Within r²SCAN+rVV10, F₆HTc (space group P1̄) is found to have a computed minimum direct band gap of 0.87 eV. Within HSE06, SrIn(BF4)F2 (space group P1) is found to have a computed minimum direct band gap of 4.48 eV and a computed Eg (with SOC) of 4.42 eV. Cl₆Rb₂U (space group C2/m) was studied in HSE06, where its computed minimum direct band gap equals 3.28 eV. KTl (space group Cmce) was studied in HSE06, where its computed minimum direct band gap equals 0.48 eV, its computed Eg (with SOC) equals 0.29 eV and its computed spin-orbit-corrected direct band-gap energy equals 0.29 eV. IrF4 (space group P212121) was studied in HSE06, where its computed minimum direct band gap equals 2.20 eV. Ba2FeMoO6 (space group Immm) was studied in HSE06, where its computed minimum direct band gap equals 1.11 eV. BrCl₂CsSr (space group P4/mmm) was studied in HSE06, where its computed minimum direct band gap equals 6.15 eV, its computed Eg (with SOC) equals 5.87 eV and its computed spin-orbit-corrected direct band-gap energy equals 6.03 eV. MgCoIrS4 (space group Imma) was studied in HSE06, where its computed minimum direct band gap equals 1.57 eV and its computed Eg (with SOC) equals 1.50 eV. Within HSE06, F₈HgLi₂Zr (space group I4̄) is found to have a computed minimum direct band gap of 6.34 eV, a computed Eg (with SOC) of 5.93 eV and a computed spin-orbit-corrected direct band-gap energy of 6.12 eV. Ba₂SnTe₄ (space group P2₁/c) was studied in r²SCAN+rVV10, where its computed minimum direct band gap equals 1.06 eV and its computed Eg (with SOC) equals 0.94 eV. Cl₅K₂Mn (space group I4mm) was studied in HSE06, where its computed minimum direct band gap equals 2.15 eV. Within r²SCAN+rVV10, Al₂BiO₅ (space group P2₁/m) is found to have a computed minimum direct band gap of 0.39 eV. Within r²SCAN+U, Cs₄O₁₂Pu₃Rb (space group I4/mmm) is found to have a computed minimum direct band gap of 1.43 eV and a computed Eg (with SOC) of 0.87 eV. Within r²SCAN+rVV10, Ba₄OSb₂ (space group I4mm) is found to have a computed minimum direct band gap of 0.91 eV and a computed Eg (with SOC) of 0.73 eV. AlCdCuTe₃ (space group C222) was studied in HSE06, where its computed minimum direct band gap equals 1.73 eV, its calculated density equals 5.40 g/cm3 and its decomposition energy (negative if stable) equals 17 meV per atom. O₄PtSc₂ (space group Immm) (spin-unpolarized) was studied in r2SCAN, where its computed minimum direct band gap equals 1.47 eV.